First-principles data

crystal  space group  case  functional  surface ionization energy [eV]
AgCu₂PS₄  Pmn2₁, no. 31  (110) surface, AgS termination above CuS, from the bulk band edges  r2SCAN  5.05
Ag2MgSnSe4  P-42m  (001) surface  r2SCAN  5.39